First-principles data

Pb2SbAt [R-3m, No. 166] by r2SCAN+rVV10 → number of electrons in occupied 6s states per Pb atom 1.9, barycentre of the filled part of the Pb 6s band referenced to the Fermi energy -8.62 eV, number of electrons in occupied 6p states per Pb atom 1.9, barycentre of the filled part of the Pb 6p band referenced to the Fermi energy -3.63 eV, number of electrons in occupied 5s states per Sb atom 1.6, barycentre of the filled part of the Sb 5s band referenced to the Fermi energy -9.42 eV
RhS2O6F2 [P-1, No. 2] by r2SCAN+rVV10 → number of electrons in occupied 2p states per F atom 5.1, occupied F 2p band center relative to the valence band maximum -6.80 eV
LaMgBi2 [P4/mmm] by r2SCAN+rVV10 → number of electrons in occupied 5d states per La atom 2.4, number of electrons in occupied 4f states per La atom 0.2, barycentre of the filled part of the La 4f band referenced to the Fermi energy -1.19 eV, number of electrons in occupied 6s states per Bi atom 1.7, barycentre of the filled part of the Bi 6s band referenced to the Fermi energy -10.96 eV, number of electrons in occupied 6p states per Bi atom 3.6
C6H6Cl2N2Pt [P21/c, No. 14] by r2SCAN+rVV10 → number of electrons in occupied 5d states per Pt atom 8.4, occupied Pt 5d band center relative to the valence band maximum -1.76 eV, number of electrons in occupied 2p states per C atom 2.7, occupied C 2p band center relative to the valence band maximum -5.41 eV, number of electrons in occupied 2p states per N atom 3.6, occupied N 2p band center relative to the valence band maximum -5.85 eV
NiMn5(PO4)6 [R3, No. 146] by r2SCAN+U → number of electrons in occupied 2p states per O atom 5.0, occupied O 2p band center relative to the valence band maximum -3.71 eV
Li2IrIn [F-43m, No. 216] by r²SCAN → number of electrons in occupied 5d states per Ir atom 8.4, barycentre of the filled part of the Ir 5d band referenced to the Fermi energy -1.90 eV, number of electrons in occupied 5s states per In atom 1.3, barycentre of the filled part of the In 5s band referenced to the Fermi energy -6.04 eV, number of electrons in occupied 5p states per In atom 2.4, barycentre of the filled part of the In 5p band referenced to the Fermi energy -2.78 eV
Sb2S3 [R-3m, No. 166] by r2SCAN+rVV10 → number of electrons in occupied 5s states per Sb atom 1.9, occupied Sb 5s band center relative to the valence band maximum -8.43 eV, number of electrons in occupied 5p states per Sb atom 2.3, number of electrons in occupied 3p states per S atom 4.6, occupied S 3p band center relative to the valence band maximum -3.23 eV
Tb2HfS5 [Pnma, No. 62] by r²SCAN → number of electrons in occupied 5d states per Tb atom 1.8, number of electrons in occupied 5d states per Hf atom 2.6, number of electrons in occupied 3p states per S atom 4.7, occupied S 3p band center relative to the valence band maximum -2.59 eV
Mg3Ag8 [C2/m, No. 12] by r²SCAN → number of electrons in occupied 4d states per Ag atom 9.9, barycentre of the filled part of the Ag 4d band referenced to the Fermi energy -5.10 eV
Y2MnScS6 [P21/c] by r²SCAN → number of electrons in occupied 4d states per Y atom 1.7, number of electrons in occupied 3d states per Mn atom 5.3, occupied Mn 3d band center relative to the valence band maximum -3.17 eV, number of electrons in occupied 3d states per Sc atom 1.6, number of electrons in occupied 3p states per S atom 4.8, occupied S 3p band center relative to the valence band maximum -2.52 eV
La5AlGe2 [I4/mcm, No. 140] by r²SCAN → number of electrons in occupied 5d states per La atom 2.1, barycentre of the filled part of the La 5d band referenced to the Fermi energy -1.45 eV, number of electrons in occupied 4f states per La atom 0.1, barycentre of the filled part of the La 4f band referenced to the Fermi energy -1.10 eV, number of electrons in occupied 3p states per Al atom 2.3, barycentre of the filled part of the Al 3p band referenced to the Fermi energy -1.10 eV
FeSn2F6 [P21/c, No. 14] by r2SCAN+U → number of electrons in occupied 3d states per Fe atom 6.1, occupied Fe 3d band center relative to the valence band maximum -3.25 eV, number of electrons in occupied 5s states per Sn atom 1.7, occupied Sn 5s band center relative to the valence band maximum -4.20 eV, number of electrons in occupied 5p states per Sn atom 0.8, occupied Sn 5p band center relative to the valence band maximum -4.21 eV
UFe4P12 [Im-3] by r²SCAN → number of electrons in occupied 6d states per U atom 2.8, occupied U 6d band center relative to the valence band maximum -5.40 eV, number of electrons in occupied 5f states per U atom 3.1, occupied U 5f band center relative to the valence band maximum -0.86 eV, number of electrons in occupied 3d states per Fe atom 7.1, occupied Fe 3d band center relative to the valence band maximum -1.81 eV
FeSb3 [Im-3, No. 204] by r²SCAN → number of electrons in occupied 3d states per Fe atom 6.9, barycentre of the filled part of the Fe 3d band referenced to the Fermi energy -1.88 eV, number of electrons in occupied 5s states per Sb atom 1.7, barycentre of the filled part of the Sb 5s band referenced to the Fermi energy -9.21 eV, number of electrons in occupied 5p states per Sb atom 3.3, barycentre of the filled part of the Sb 5p band referenced to the Fermi energy -2.94 eV
La3PtSe2 [Immm, No. 71] by r2SCAN+rVV10 → number of electrons in occupied 5d states per La atom 2.0, barycentre of the filled part of the La 5d band referenced to the Fermi energy -2.83 eV, number of electrons in occupied 4f states per La atom 0.2, barycentre of the filled part of the La 4f band referenced to the Fermi energy -2.72 eV, number of electrons in occupied 5d states per Pt atom 8.8, barycentre of the filled part of the Pt 5d band referenced to the Fermi energy -3.69 eV
Mn3Fe3Si2 [R3m] by r²SCAN → number of electrons in occupied 3d states per Mn atom 5.9, barycentre of the filled part of the Mn 3d band referenced to the Fermi energy -2.61 eV, number of electrons in occupied 3d states per Fe atom 6.8, barycentre of the filled part of the Fe 3d band referenced to the Fermi energy -2.56 eV, number of electrons in occupied 3p states per Si atom 3.3, barycentre of the filled part of the Si 3p band referenced to the Fermi energy -4.55 eV
LaNiRu2Ga4 [R-3m] by r²SCAN → number of electrons in occupied 4d states per Ru atom 7.5, barycentre of the filled part of the Ru 4d band referenced to the Fermi energy -2.06 eV, number of electrons in occupied 4s states per Ga atom 1.1, barycentre of the filled part of the Ga 4s band referenced to the Fermi energy -6.91 eV, number of electrons in occupied 4p states per Ga atom 2.1, barycentre of the filled part of the Ga 4p band referenced to the Fermi energy -3.45 eV
Sr3CaAs2N [Immm, No. 71] by r2SCAN+rVV10 → number of electrons in occupied 4s states per As atom 1.8, barycentre of the filled part of the As 4s band referenced to the Fermi energy -8.99 eV, number of electrons in occupied 4p states per As atom 4.8, barycentre of the filled part of the As 4p band referenced to the Fermi energy -0.84 eV, number of electrons in occupied 2p states per N atom 4.7, barycentre of the filled part of the N 2p band referenced to the Fermi energy -1.25 eV
Sr4Bi2N [Cmmm, No. 65] by r2SCAN+rVV10 → number of electrons in occupied 6s states per Bi atom 1.8, barycentre of the filled part of the Bi 6s band referenced to the Fermi energy -9.90 eV, number of electrons in occupied 6p states per Bi atom 4.6, barycentre of the filled part of the Bi 6p band referenced to the Fermi energy -1.31 eV, number of electrons in occupied 2p states per N atom 4.8, barycentre of the filled part of the N 2p band referenced to the Fermi energy -1.16 eV
Y2RuAu [P4/mmm, No. 123] by r²SCAN → number of electrons in occupied 4d states per Y atom 2.1, barycentre of the filled part of the Y 4d band referenced to the Fermi energy -2.29 eV, number of electrons in occupied 4d states per Ru atom 7.5, barycentre of the filled part of the Ru 4d band referenced to the Fermi energy -1.57 eV, number of electrons in occupied 5d states per Au atom 9.5, barycentre of the filled part of the Au 5d band referenced to the Fermi energy -5.32 eV
CaIn2 [P63/mmc, No. 194] by r²SCAN → number of electrons in occupied 5s states per In atom 1.2, barycentre of the filled part of the In 5s band referenced to the Fermi energy -6.29 eV, number of electrons in occupied 5p states per In atom 2.5, barycentre of the filled part of the In 5p band referenced to the Fermi energy -2.76 eV
Nb2VRh [Ama2, No. 40] by r²SCAN → number of electrons in occupied 4d states per Nb atom 4.3, barycentre of the filled part of the Nb 4d band referenced to the Fermi energy -2.37 eV, number of electrons in occupied 3d states per V atom 3.8, barycentre of the filled part of the V 3d band referenced to the Fermi energy -1.67 eV, number of electrons in occupied 4d states per Rh atom 8.1, barycentre of the filled part of the Rh 4d band referenced to the Fermi energy -3.40 eV
Ca3LaTl4 [R-3m, No. 166] by r²SCAN → number of electrons in occupied 5d states per La atom 2.2, barycentre of the filled part of the La 5d band referenced to the Fermi energy -2.19 eV, number of electrons in occupied 4f states per La atom 0.2, barycentre of the filled part of the La 4f band referenced to the Fermi energy -0.97 eV, number of electrons in occupied 6s states per Tl atom 1.6, barycentre of the filled part of the Tl 6s band referenced to the Fermi energy -6.68 eV
Ca3NiZn [C2/m, No. 12] by r²SCAN → number of electrons in occupied 3d states per Ni atom 9.1, barycentre of the filled part of the Ni 3d band referenced to the Fermi energy -1.52 eV, number of electrons in occupied 3d states per Zn atom 10, barycentre of the filled part of the Zn 3d band referenced to the Fermi energy -7.32 eV
Ce4Sb3 [I-43d, No. 220] by r2SCAN+rVV10 → number of electrons in occupied 5d states per Ce atom 2.1, barycentre of the filled part of the Ce 5d band referenced to the Fermi energy -2.25 eV, number of electrons in occupied 4f states per Ce atom 1.2, barycentre of the filled part of the Ce 4f band referenced to the Fermi energy -0.59 eV, number of electrons in occupied 5s states per Sb atom 1.5, barycentre of the filled part of the Sb 5s band referenced to the Fermi energy -9.37 eV
Ba2Mn3As2O2 [I4/mmm, No. 139] by r²SCAN → number of electrons in occupied 4p states per As atom 4.5, barycentre of the filled part of the As 4p band referenced to the Fermi energy -3.60 eV, number of electrons in occupied 2p states per O atom 5.2, barycentre of the filled part of the O 2p band referenced to the Fermi energy -4.55 eV
Th2IrAs2 [P63/mmc, No. 194] by r²SCAN → number of electrons in occupied 4s states per As atom 1.4, barycentre of the filled part of the As 4s band referenced to the Fermi energy -11.28 eV, number of electrons in occupied 4p states per As atom 3.6, barycentre of the filled part of the As 4p band referenced to the Fermi energy -3.37 eV
Ba2AcSbO6 [C2/m, No. 12] by r²SCAN → number of electrons in occupied 5p states per Ba atom 5.9, occupied Ba 5p band center relative to the valence band maximum -10.84 eV, number of electrons in occupied 6d states per Ac atom 1.3, occupied Ac 6d band center relative to the valence band maximum -2.25 eV, number of electrons in occupied 5f states per Ac atom 0.6, occupied Ac 5f band center relative to the valence band maximum -1.63 eV
ZrVB2 [Amm2, No. 38] by r²SCAN → number of electrons in occupied 4d states per Zr atom 3.0, barycentre of the filled part of the Zr 4d band referenced to the Fermi energy -2.48 eV, number of electrons in occupied 3d states per V atom 3.8, barycentre of the filled part of the V 3d band referenced to the Fermi energy -1.76 eV, number of electrons in occupied 2p states per B atom 2.6, barycentre of the filled part of the B 2p band referenced to the Fermi energy -3.79 eV
Na4Pd3O8 [R-3m, No. 166] by r²SCAN → number of electrons in occupied 4d states per Pd atom 7.9, occupied Pd 4d band center relative to the valence band maximum -3.87 eV, number of electrons in occupied 2p states per O atom 4.9, occupied O 2p band center relative to the valence band maximum -2.89 eV
Y2Sc6Zr [P6/mmm] by r²SCAN → number of electrons in occupied 4d states per Y atom 2.3, barycentre of the filled part of the Y 4d band referenced to the Fermi energy -1.06 eV, number of electrons in occupied 3d states per Sc atom 1.8, barycentre of the filled part of the Sc 3d band referenced to the Fermi energy -0.83 eV, number of electrons in occupied 4d states per Zr atom 3.1, barycentre of the filled part of the Zr 4d band referenced to the Fermi energy -0.98 eV
CsTe2F9 [P-1] by r2SCAN+rVV10 → number of electrons in occupied 2p states per F atom 5.6, occupied F 2p band center relative to the valence band maximum -3.03 eV